First-principles data

Rb₂MoBr₂F₄ in I4/mmm by r2SCAN+U+rVV10 → electron DOS mass mde 14 mₑ, Nc at 300 K 1.3e+21 per cm³, CB1–CB2 separation within the CBM spin channel 1.41 eV, energy offset to the CBM of the other spin channel 1.05 eV, effective mass of holes 6.1 mₑ, hole DOS effective mass 6.2 mₑ
CsBe₂Cl₅ in C2 by r2SCAN+rVV10 → heat of formation -1.93 eV/atom
La₂Au₃In₅ in Cmc2₁ by r2SCAN, harmonic → max. phonon freq. (r2SCAN) 166 cm⁻¹, ω_min at cell-doubling q-points (r2SCAN, negative if imaginary) 19 cm⁻¹, first phonon band gap edge ratio from r2SCAN (upper/lower, 1 when there is no gap) 1, 1D u_rms(Au) at 0 K (r2SCAN) 0.0371 Å, r2SCAN Au-projected mean phonon frequency ⟨ω⟩ 76 cm⁻¹, gold mean force constant ⟨F⟩ calculated with r2SCAN 80 N/m
AcMg₂Bi₂ in P3̄m1, (112̄1) facet by r2SCAN+rVV10 → work function 3.47 eV
Co₂AlSi in Fm3̄m by r2SCAN → bulk modulus 222 GPa
B8 AlP by r2SCAN → maximum phonon frequency 458 cm⁻¹, average phonon frequency ⟨ω⟩ 257 cm⁻¹, Debye temperature ΘD based on the mean phonon frequency ⟨ω⟩ 492 K, largest phonon DOS gap 0 cm⁻¹, vibrational zero-point energy 47.7 meV atom⁻¹, cV(298 K) 0.751 J/(g K); vs measured: AlP (F-43m): Debye temperature = 687 K (300 K)
Ba3Co4Ga4 in I-42m by r2SCAN → cell volume per atom 21.7 Å3/atom
CaIn₂Se₃ in P3̄m1 by r2SCAN+rVV10, for the best-conducting or the mean polarisation (remark: above a zero of ε1 at 0.24 eV that is too damped to count) → lowest plasmon excitation energy (polarization-averaged or polarized along the best-conducting direction) 1.49 eV
ScGa₇N₈ in Cm, conduction-band electrons by r2SCAN + spin-orbit coupling → 900 K Seebeck coefficient when doped to 1e+18 carriers per cubic centimeter -438 uV/K, 900 K Seebeck coefficient when doped to 1e+19 carriers per cubic centimeter -245 uV/K, 900 K Seebeck coefficient when doped to 1e+20 carriers per cubic centimeter -91 uV/K
TaV₃Mo₆ in P1̄ by r2SCAN → Fermi-level DOS projected onto Ta 5d orbitals (per eV per Ta atom) 0.46, Fermi-level DOS projected onto V 3d orbitals (per eV per V atom) 0.75, Fermi-level DOS projected onto Mo 4d orbitals (per eV per Mo atom) 0.38
Rb₂PbCeO₄ in P2/m by r2SCAN → energy above the ground-state hull 78 meV atom⁻¹, E_coh per atom 4.65 eV/atom, crystallographic density Dx 6.39 g cm⁻³, heat of formation with spin-orbit effects included -2.157 eV/atom
HfSi₄C₄Sn in Cm, biaxially strained by -1.5% in the (001) plane by PBEsol → calculated band-gap energy 0.00 eV
LiBiF6 in R-3, (01-12) surface, ending in half a plane of F over 2 F and LiBi, from the bulk band edges by r2SCAN → conduction band minimum below the vacuum level 7.39 eV
AgAsCO in P21/m by HSE06+D3 → calculated band-gap energy 2.49 eV
RbPt₂S₃ in R3̄m by r2SCAN + spin-orbit coupling (remark: The undoped crystal's own electrons and holes change the coefficient by 10 μV/K or more up to 10¹⁸ per cm³ at 900 K, and the second set's often at heavier doping and lower temperature too. Those values hang on the gap, and on giving electrons and holes the same relaxation time. r2SCAN usually makes a gap too narrow. HSE06 gives these bands a gap of 2.07 eV) → undoped a-axis Seebeck coefficient at 900 K -674 uV/K, thermoelectric power of the undoped crystal parallel to the c axis at 900 K -530 uV/K
Ca3Mg2Cu4 in C2/m by r2SCAN → plasma frequency 4.78 eV, RMS Fermi velocity 6.12 ×10⁵ m/s, electrical resistivity times electron MFP 14.4 ×10⁻¹⁶ Ω m², minimum plasma energy ħω_p 3.54 eV, maximum plasma frequency 5.51 eV, ρλ product along the best axis 11.4 ×10⁻¹⁶ Ω m²